Calculated properties

Task: estimate the r²SCAN result for La4AuZn2Al (C2/m).
Answer: conventional cell volume 1292 Å³ and number of atoms in the cell 48

Task: estimate the r²SCAN result for La4ON3 (Cmmm).
Answer: conventional cell volume (16 atoms) 291.0 Å³

Task: estimate the r²SCAN result for ScMo2Si2 (P4/mbm).
Answer: unit cell volume (Z = 2) 152.5 Å³

Q: What does HSE give for YBiO3 (R3c)?
A: The unit cell volume (hexagonal axes) is 490.5 Å³, the number of formula units Z is 6 and the volume per atom is 16.35 Å³.

Task: estimate the r²SCAN result for Fe5CoGa2 (Amm2).
Answer: cell volume V (16 atoms) 193.8 Å³

Task: estimate the HSE result for Ca2TiVO6 (P21/c).
Answer: cell volume (Z = 2) 217.8 Å³ and volume per atom 10.89 Å³

Task: estimate the GGA-PBEsol result for KBa4Be4V2O6(BO3)4ICl2 (P42nm).
Answer: unit-cell volume 1050 Å³ and number of atoms in the cell 72

Task: estimate the r²SCAN result for silver thiogallate (AgGaS2) (R-3m).
Answer: unit cell volume (hexagonal axes, Z = 3) 212.9 Å³